First-principles data

Compound	Space group	Method	Result
RuB2-type B2Os	-	r2SCAN	interband ε2 (3 eV) 7.3; interband ε2 (5 eV) 14
UCo5	R-3m	r2SCAN	interband ε2 (3 eV) 20; interband ε2 (5 eV) 8.6
YbRhSn intermetallic	P-62m, #189	r2SCAN	interband ε2 (3 eV) 9.7; interband ε2 (5 eV) 6.8
Au4SnSb3	Pm-3m	r2SCAN	interband ε2 (3 eV) 6.5; interband ε2 (5 eV) 2.9
francium rubidium copper oxide Fr2Rb2CuO2	C2/m, #12	r2SCAN+rVV10	interband ε2 (3 eV) 1.5; interband ε2 (5 eV) 1.4
Mg8In3Ga2	Cmmm	r2SCAN	interband ε2 (0.5 eV) 76; interband ε2 (0.75 eV) 46; interband ε2 (1 eV) 31; interband ε2 (1.25 eV) 36; interband ε2 (1.5 eV) 35; interband ε2 (2 eV) 33
silver gold tin selenide Ag2AuSnSe4	I-42m, #121	r2SCAN+rVV10	interband ε2 (0.5 eV) 8.5; interband ε2 (0.75 eV) 12; interband ε2 (1 eV) 7.4; interband ε2 (1.25 eV) 3.3; interband ε2 (1.5 eV) 4.3; interband ε2 (2 eV) 5.9
Pt2CuIn4	R-3m	r2SCAN	interband ε2 (3 eV) 13; interband ε2 (5 eV) 4.9
ScMg2Pd3	Cmmm	r2SCAN	interband ε2 (0.5 eV) 74; interband ε2 (0.75 eV) 44; interband ε2 (1 eV) 28; interband ε2 (1.25 eV) 19; interband ε2 (1.5 eV) 13; interband ε2 (2 eV) 8.7
strontium bismuth phosphide Sr4BiP2	I-42d, #122	r2SCAN+rVV10	interband ε2 (3 eV) 10; interband ε2 (5 eV) 9.3
C4N3Zr8	C2/m, #12	r2SCAN	interband ε2 (0.5 eV) 38; interband ε2 (0.75 eV) 33; interband ε2 (1 eV) 30; interband ε2 (1.25 eV) 22; interband ε2 (1.5 eV) 16; interband ε2 (2 eV) 15
Ca2NiZn intermetallic	Amm2, #38	r2SCAN	interband ε2 (3 eV) 7.9; interband ε2 (5 eV) 2.7
TaPdAl2 intermetallic	P4/mmm, #123	r2SCAN	interband ε2 (0.5 eV) 31; interband ε2 (0.75 eV) 31; interband ε2 (1 eV) 30; interband ε2 (1.25 eV) 30; interband ε2 (1.5 eV) 28; interband ε2 (2 eV) 21
Y3Ni2AuIn3 intermetallic	P-62m, #189	r2SCAN	interband ε2 (0.5 eV) 20; interband ε2 (0.75 eV) 24; interband ε2 (1 eV) 24; interband ε2 (1.25 eV) 23; interband ε2 (1.5 eV) 28; interband ε2 (2 eV) 26
Mg3ZrIr4 intermetallic	P4/mmm, #123	r2SCAN	interband ε2 (0.5 eV) 30; interband ε2 (0.75 eV) 26; interband ε2 (1 eV) 17; interband ε2 (1.25 eV) 13; interband ε2 (1.5 eV) 13; interband ε2 (2 eV) 24
Sc5Ru4Al intermetallic	P4/mmm, #123	r2SCAN	interband ε2 (0.5 eV) 56; interband ε2 (0.75 eV) 21; interband ε2 (1 eV) 8.9; interband ε2 (1.25 eV) 5.7; interband ε2 (1.5 eV) 9.9; interband ε2 (2 eV) 13